First-principles data

defect chalcopyrite HgGa2Se4 in I-4, at 300 K | r²SCAN+rVV10 | lattice thermal conductivity (a) 2.1 W/(m K) | lattice thermal conductivity (b) 2.1 W/(m K) | lattice thermal conductivity (c) 2.1 W/(m K)
Pt4Ag3 in R3 | DFT (r2SCAN) | density of states within about 0.2 eV of the Fermi level 0.677 states/eV per atom
InGeTe3 in R-3 | HSEsol | calculated band gap 1.14 eV
SrLaMg2Ni in P4/mmm | DFT (r2SCAN) | permittivity at 633 nm (ε1) 1.4 | permittivity at 633 nm (ε2) 13
Ta2Ni2Rh in P4/mbm | DFT (r2SCAN) | mean Bader charge (Ta) 1.43 e | mean Bader charge (Ni) -0.99 e | mean Bader charge (Rh) -0.88 e
zinc diphosphide in Pna21 | hybrid DFT (HSE06) | calculated band gap 2.17 eV [experiment: ZnP2 (β, monoclinic): band gap 1.6 eV (single crystal, exciton series limit, exciton absorption series)]
AsP2O7 in P1 | DFT (r2SCAN) | shear modulus 38.4 GPa | Young's modulus 92.2 GPa | Poisson ratio 0.20 | density 3.30 g/cm³ | hydrostatic bulk modulus 46.1 GPa | universal anisotropy index 1.4
CoGe(001) (C2/m) deposited on SrS2(001) (I4/mcm) | r²SCAN+rVV10 | shortest distance across 2.09 Å | interface dipole -1.50 eV
ecandrewsite (zinc metatitanate), fluorine replacing oxygen (FO), under the most favorable growth conditions for the defect | r²SCAN with HSE06 band edges (remark: further charges may be stable) | formation energy with Fermi level in mid gap -0.71 eV
9R-barium ruthenium trioxide, neutral barium vacancy (VBa), Ba-rich growth conditions, 6c site at fractional coordinates (0, 0, 0.22) | DFT (r2SCAN) | formation energy 6.42 eV
CaYAgTe3 in Cmcm | r²SCAN+rVV10 shifted to the HSE06 gap | calculated onset above band gap 0.38 eV | onset of direct absorption at 10 per μm 2.66 eV | direct absorption at 589 nm 2.4 per μm | efficiency of an ideal solar cell 0.5 μm thick by direct absorption 19.4 %
Ra2ZnBi2 in Ibam | r²SCAN+rVV10 | formation energy -0.84 eV per atom